First-principles data

| compound | symmetry | case | method | remark | drift mobility at 300 K [cm²/(V s)] | weighted mobility at 300 K [cm²/(V s)] | diffusion coefficient at 300 K [cm²/s] | momentum relaxation time at 300 K [fs] | acoustic branches share of resistance to nearest 5 percent | conductivity mass at 300 K [m_e] |
|---|---|---|---|---|---|---|---|---|---|---|
| α-AlF3 | R-3c | holes | PBEsol on HSE06 bands + SOC | At their thermal speed the carriers would travel less than 0.5 nm between collisions, so transport in bands, which the calculation assumes, doesn't hold | 1.4 | 31 | 0.036 | 4.4 | 20 | 5.6 |